DFT results

## Cu3O2(SeO4) in Cmcm, No. 63
r2SCAN+U results
principal EFG component V_zz at the Se site: -7.02 ×10²¹ V/m²
EFG asymmetry parameter η at the Se site: 0.57

## ordered LaSe0.25S0.75 in Pm-3m, No. 221
r2SCAN+rVV10 results
interband imaginary permittivity ε″ at 3 eV: 2.0
interband imaginary permittivity ε″ at 5 eV: 4.4

## Al4In2PSb5 in Aem2, No. 39
r2SCAN meta-GGA results
mean separation ⟨d⟩ between aluminum and its 4 closest neighbors: 2.643 Å

## Ba2Au3Ga in Pmm2, No. 25
r2SCAN meta-GGA results
DOS at the Fermi level (SOC included): 0.57 per eV per atom

## CS2 in R-3c, at 8 GPa
r2SCAN+D3(BJ) results
volume: 17.9 Å³/atom

## Si2Se in P21/m
r2SCAN+rVV10 results
volume: 22.8 Å³/atom

## CaCuP2O7(100) in P2_1/c, No. 14, Ca-terminated, with O beneath
r2SCAN meta-GGA results
surface formation energy: 0.61 J/m^2

## RbTi4O8 in Cm, No. 8
r2SCAN+U shifted to the HSE06 gap results
computed optical absorption onset relative to E_g: 0.18 eV
lowest photon energy with direct absorption coefficient α_dir ≥ 10 μm⁻¹: 1.29 eV
direct optical absorption coefficient α at λ = 589 nm: 8.5 per μm
ideal solar cell efficiency for a 0.5 μm thick absorber with direct absorption only: 24.8 %

## ScRh6Ir in Fm-3m, No. 225
r2SCAN meta-GGA results
DOS at the Fermi level (SOC included): 0.77 per eV per atom
cohesion energy calculated with SO coupling: 5.64 eV atom⁻¹

## Bi(0001) on BiOCl(001) (matlockite type)
r2SCAN+rVV10 results
remark: this method failed a lab check: a work of adhesion's change between two substrates
work of separation W_sep: 0.29 J/m^2
metal–substrate work of adhesion W_a (not exceeding 2σ_metal): 0.29 J/m^2
Young's contact angle: 94 degrees

## TlZnPdF6 in Imma, No. 74
r2SCAN meta-GGA results
ΔE to next VB (same spin): 1.11 eV

## Fe3CoNi in Cmcm
PBEsol+SOC results
net magnetization: 1.94 μB per atom

## TaNi8 in I4/mmm, No. 139
r2SCAN + spin-orbit coupling results
m_orb(Ta) for M ∥ a: -0.006 Bohr magnetons

## Sr5Si2N6 in C2/c, holes
HSE06 + spin-orbit coupling results
S at carrier concentration 1e+18 cm⁻³ and T = 300 K: 561 μV K⁻¹
S at carrier concentration 1e+19 cm⁻³ and T = 300 K: 364 μV K⁻¹
S at carrier concentration 1e+20 cm⁻³ and T = 300 K: 173 μV K⁻¹

## LaAg2O4 in C2/c, No. 15, at a temperature of 600 K
r2SCAN meta-GGA results
cutoff frequency for 50% of the phonon heat transport: 55 1/cm
cutoff frequency for 90% of the phonon heat transport: 130 1/cm

## hexagonal NiSe in P6_3/mmc, No. 194
r2SCAN shifted to the HSE06 gap results
zero-frequency electronic refractive index: 4.06
ion-clamped dielectric constant: 16.5
optical constant n at 589 nm: 5.69
long-wavelength birefringence: 0.009
refractive-index anisotropy at 589 nm: 0.131
lowest photon energy with direct absorption coefficient α_dir ≥ 1 μm⁻¹: 1.77 eV

## Ti6Zn5Ga in Cmmm, No. 65
r2SCAN meta-GGA results
heat of formation: -0.27 eV atom⁻¹

## HfPdGa2 in Cmcm, No. 63
r2SCAN meta-GGA results
interband imaginary permittivity ε″ at 3 eV: 15
interband imaginary permittivity ε″ at 5 eV: 13

## Mo4N3 in I4/mmm, No. 139
r2SCAN+SOC results
heat of formation: -0.24 eV atom⁻¹

## D019 MoIr3
r2SCAN meta-GGA results
Mo 4d electron count per atom (filled states): 5.2
band center ε_4d − E_F of occupied Mo states: -3.81 eV
Ir 5d electron count per atom (filled states): 7.8
band center ε_5d − E_F of occupied Ir states: -4.12 eV

## Ti2PdPt in P4/mmm, No. 123
r2SCAN meta-GGA results
shear modulus G: 78.4 GPa
modulus of elasticity: 206 GPa
transverse contraction ratio: 0.32
crystallographic density D_x: 10.7 g/cm³
B: 187 GPa
elastic anisotropy (universal index): 0.93

## ScRuIn3 in Pm-3m
r2SCAN meta-GGA results
DOS at the Fermi level: 0.29 per eV per atom

## CuCo4GaSe8 in F-43m, No. 216
r2SCAN meta-GGA results
energy above the ground-state hull: 8 meV atom⁻¹
cohesive energy E_c: 3.69 eV atom⁻¹
crystallographic density D_x: 6.50 g/cm³

## Sc2TiGa in P4/mmm
DFT (PBEsol) results
lowest zone-center optical phonon frequency (negative if imaginary): 149.6 1/cm